First-principles data

r²SCAN+rVV10 predicts that EuSn2I6 (europium tin iodide) [R-3m] has a mean Bader basin volume (Eu) of 21.7 Å³, a mean Bader basin volume (Sn) of 25.4 Å³ and a mean Bader basin volume (I) of 49.9 Å³.